Calculated properties

Within VASP (LAK), the anion-first Ga2In2PAs3-on-Ga2AsSb heterojunction at a strain of −1% (remark: positive if it keeps its carrier in the second material) is found to have a ΔE_v of 0.505 eV and a conduction-band offset ΔE_c of -0.0126 eV.

cation-initiated AlIn3As4 on AlGaSb2 under −0.5% strain was studied in HSE06 with PBE spin-orbit shift and PBE potential alignment (remark: positive if it keeps its carrier in the second material), where its ΔE_v equals 0.468 eV and its conduction-band offset ΔE_c equals -0.657 eV.

Within our DFT code (r2SCAN), cation-initiated MgZn3Se4 on Ga3InAs4 under +0.4% strain (remark: positive if it keeps its carrier in the second material) is found to have a ΔE_v of 1.35 eV and a conduction-band offset ΔE_c of 0.175 eV.

the cation-first GaP/Si7Ge heterojunction with Ga–Si pairs at +1% substrate strain was studied in our DFT code (r2SCAN) (remark: positive if it keeps its carrier in the second material), where its ΔE_v equals 1.24 eV and its conduction-band offset ΔE_c equals -0.153 eV.